First-principles data

When Y2AlB2 in Cmmm, No. 65 is calculated with r2SCAN meta-GGA, the interband ε2 averaged over 800–2500 nm is 20.

When Y2Zn2Ge3 in Cmcm, No. 63 is calculated with r2SCAN meta-GGA, the interband ε2 averaged over 800–2500 nm is 40.

We ran r2SCAN meta-GGA on MgZrMo in P4/nmm, No. 129 and found that its interband ε2 averaged over 800–2500 nm is 45.

When Y3IrPt2Sn3 in P-62m is calculated with r2SCAN meta-GGA, the interband ε2 averaged over 800–2500 nm is 12.

When ScHfP2 in I41/amd, No. 141 is calculated with r2SCAN meta-GGA, the interband ε2 averaged over 800–2500 nm is 8.7.

When Sc6SnP2S3 in C2/m is calculated with r2SCAN meta-GGA, the interband ε2 averaged over 800–2500 nm is 13.

When ScNb2Rh9 in P4/mmm, No. 123 is calculated with r2SCAN meta-GGA, the interband ε2 averaged over 800–2500 nm is 43.

We ran r2SCAN meta-GGA on Y2ZnIn3 in P63/mmc, No. 194 and found that its interband ε2 averaged over 800–2500 nm is 28.

We ran r2SCAN meta-GGA on Nb7Ga3 in C2/m and found that its interband ε2 averaged over 800–2500 nm is 51.

We ran r2SCAN meta-GGA on Ti2NiAl in P4/mmm, No. 123 and found that its interband ε2 averaged over 800–2500 nm is 36.

We ran r²SCAN+rVV10 on Sr2Sn2AsP in P4mm and found that its interband ε2 averaged over 800–2500 nm is 4.8.

When PdCu5Au6 in Cmmm is calculated with r2SCAN meta-GGA, the interband ε2 averaged over 800–2500 nm is 18.

We ran r2SCAN meta-GGA on La2Pt4Al5 in Fmmm, No. 69 and found that its interband ε2 averaged over 800–2500 nm is 35.

When Hf5VSb2 in I4/mcm, No. 140 is calculated with r2SCAN meta-GGA, the interband ε2 averaged over 800–2500 nm is 29.

We ran r2SCAN meta-GGA on TaCo4Al3 in I4/mmm, No. 139 and found that its interband ε2 averaged over 800–2500 nm is 21.

We ran r2SCAN meta-GGA on YMg2GaGe2 in Pmc21, No. 26 and found that its interband ε2 averaged over 800–2500 nm is 38.

We ran r2SCAN meta-GGA on Ba2Zn3InGa4 in P-4m2, No. 115 and found that its interband ε2 averaged over 800–2500 nm is 23.

When Hf3ZrZn2 in P4/mmm, No. 123 is calculated with r2SCAN meta-GGA, the interband ε2 averaged over 800–2500 nm is 35.

When SrZn4Si2 in Cmmm, No. 65 is calculated with r2SCAN meta-GGA, the interband ε2 averaged over 800–2500 nm is 19.

We ran r2SCAN meta-GGA on Nd2Ir3Ge5 in Ibam and found that its interband ε2 averaged over 800–2500 nm is 27.

When La5CoSi2 in Pbam, No. 55 is calculated with r2SCAN meta-GGA, the interband ε2 averaged over 800–2500 nm is 33.

When YSc2Ni4Si4 in Immm, No. 71 is calculated with r2SCAN meta-GGA, the interband ε2 averaged over 800–2500 nm is 20.

When ZrTi2AuN in P4/mmm, No. 123 is calculated with r2SCAN meta-GGA, the interband ε2 averaged over 800–2500 nm is 28.

When La3CrC3 in Cmcm is calculated with r2SCAN meta-GGA, the interband ε2 averaged over 800–2500 nm is 13.